Within r2SCAN+rVV10, triclinic C₁₂H₁₃N₂O₈V (P1̄, no. 2) is found to have a mean Bader charge (N) of -1.39 e, a mean Bader charge (H) of 0.32 e, a mean Bader charge (V) of 2.21 e, a mean Bader charge (C) of 0.46 e and a mean Bader charge (O) of -1.15 e.

Within r2SCAN+rVV10, rhombohedral Ce3 Pu1 Rb4 S8 (R3̄m, no. 166) is found to have a mean Bader charge (Rb) of 0.80 e, a mean Bader charge (Ce) of 1.88 e, a mean Bader charge (Pu) of 1.84 e and a mean Bader charge (S) of -1.34 e.

Within DFT-r2SCAN, orthorhombic La2 Pd3 Zn1 (Fmmm, no. 69) is found to have a mean Bader charge (La) of 1.56 e, a mean Bader charge (Pd) of -0.99 e and a mean Bader charge (Zn) of -0.14 e.

rhombohedral Ga4 Ir2 Rh1 Sr1 (R3̄m, no. 166) was studied in DFT-r2SCAN, where its mean Bader charge (Sr) equals 1.38 e, its mean Bader charge (Rh) equals -0.52 e, its mean Bader charge (Ir) equals -1.29 e and its mean Bader charge (Ga) equals 0.43 e.

tetragonal Bi2 Cu2 O4 Se2 Sr1 (I4/mmm, no. 139) was studied in r2SCAN+rVV10, where its mean Bader charge (Sr) equals 1.62 e, its mean Bader charge (Bi) equals 1.82 e, its mean Bader charge (Cu) equals 0.45 e, its mean Bader charge (O) equals -1.23 e and its mean Bader charge (Se) equals -0.61 e.

hexagonal magnesium sulfide (P6₃/m, no. 176) was studied in r2SCAN+rVV10, where its mean Bader charge (Mg) equals 1.68 e and its mean Bader charge (S) equals -1.68 e.

Ni12CuSb3 (P4/mmm) was studied in DFT-r2SCAN, where its mean Bader charge (Ni) equals -0.09 e, its mean Bader charge (Cu) equals 0.03 e and its mean Bader charge (Sb) equals 0.34 e.

monoclinic C₁₁H₁₅NO₂ (P2₁, no. 4) was studied in r2SCAN+rVV10, where its mean Bader charge (C) equals 0.16 e, its mean Bader charge (H) equals 0.12 e, its mean Bader charge (O) equals -1.19 e and its mean Bader charge (N) equals -1.10 e.

cubic Hg1 K1 Te1 Tl1 (F4̄3m, no. 216) was studied in r2SCAN+rVV10, where its mean Bader charge (K) equals 0.78 e, its mean Bader charge (Hg) equals -0.16 e, its mean Bader charge (Tl) equals 0.37 e and its mean Bader charge (Te) equals -0.98 e.

Rh12Ir3Pt (P4/mmm) was studied in DFT-r2SCAN, where its mean Bader charge (Rh) equals 0.07 e, its mean Bader charge (Ir) equals -0.17 e and its mean Bader charge (Pt) equals -0.34 e.

cubic Au3 Er3 Sb4 (I4̄3d, no. 220) was studied in DFT-r2SCAN, where its mean Bader charge (Er) equals 1.73 e, its mean Bader charge (Au) equals -1.21 e and its mean Bader charge (Sb) equals -0.40 e.

Within DFT-r2SCAN, beta-mercury tetraborate is found to have a mean Bader charge (Hg) of 1.25 e, a mean Bader charge (B) of 2.44 e and a mean Bader charge (O) of -1.57 e.